Calculated properties

Compound, Symmetry, Functional, Energy above the convex hull [meV/atom], Cohesive energy [eV/atom], Density of states at the Fermi level [per eV per atom], γ_band [mJ/(mol K²)], Mass density [g/cc], Formation energy per atom including spin-orbit coupling [eV/atom]
Ag7Yb2, Cmcm, DFT-r2SCAN, 0.0, 2.91, 0.57, 12.15, 10.11, -0.235